Computed values

compound, symmetry, functional, total spin moment per formula unit [μB]
Li3P4U3, I-43d, DFT-PBE, 8.74